Computed values

- CsAuC₂ (P4/mmm, tetragonal): DFT-LDA formation energy per atom 0.35 eV/atom
- RbCN (Pmmn): GGA-PBEsol formation energy per atom -0.23 eV/atom [experiment: RbCN (Fm-3m): formation enthalpy = -117 kJ/mol, or -0.404 eV/atom (298.15 K)]
- FrRbAg2Te2 (P-3m1): GGA-PBEsol formation energy per atom -0.60 eV/atom
- KUS₂ (R3̄m, rhombohedral): r2SCAN+rVV10 formation energy per atom -1.78 eV/atom
- TaAu₂ (Cmmm, orthorhombic): WC (remark: doubtful: it includes the strain energy of another functional's geometry) formation energy per atom 0.10 eV/atom
- YSc₅In₃ (P6₃/mcm, hexagonal): r²SCAN formation energy per atom -0.47 eV/atom
- TiBi (P4/nmm, tetragonal): r2SCAN+D4 formation energy per atom -0.22 eV/atom
- Na₄SnCl₆ (Cmcm, orthorhombic): r²SCAN formation energy per atom -1.82 eV/atom
- neptunium(VI) oxide (NpO₃) (I4/mcm, tetragonal): r²SCAN formation energy per atom -2.97 eV/atom
- CuHg₃S₄ (Pmn2₁, orthorhombic): r²SCAN formation energy per atom -0.19 eV/atom
- Ca8PN4 (F-43m): vdW-DF-C09 (remark: doubtful: it includes the strain energy of another functional's geometry) formation energy per atom -1.11 eV/atom
- Cu₂GaAlTe₄ (I4̄, tetragonal): r²SCAN formation energy per atom -0.39 eV/atom
- Sc₅Ga (Cm, monoclinic): r²SCAN formation energy per atom -0.19 eV/atom
- CsPu₂Cl₅ (Immm, orthorhombic): r2SCAN+rVV10 formation energy per atom -2.34 eV/atom
- AuCuIn₂Se₄ (I4̄, tetragonal): PET-OMAD-S (machine-learned potential) formation energy per atom -0.32 eV/atom
- RbRe2O6 (Fd-3m): r²SCAN formation energy per atom -1.82 eV/atom
- ScPdSi (P6̄m2, hexagonal): vdW-DF formation energy per atom -0.86 eV/atom
- Y₂Pd₄ZnSi₃ (P4̄m2, tetragonal): r²SCAN formation energy per atom -0.89 eV/atom
- TlZn2I5 (C2): SevenNet-l3i5 (machine-learned potential) formation energy per atom -0.72 eV/atom
- C₅Si₃ (Amm2, orthorhombic): HSE formation energy per atom 0.80 eV/atom
- CH₄AgClN₂S (Pbca, orthorhombic): r2SCAN+rVV10 formation energy per atom -0.37 eV/atom
- Li₂ZnPdF₈ (Cmmm, orthorhombic): r²SCAN formation energy per atom -2.33 eV/atom
- Zn₃MoO₆ (R3̄, rhombohedral): r²SCAN formation energy per atom -1.72 eV/atom
- LuBeGe (P6̄m2, hexagonal): r2SCAN+rVV10 formation energy per atom -0.71 eV/atom